Compound  Space group  Method  Hydrostatic bulk modulus [GPa]
Ag2S2O7  P-1  r2SCAN  37.8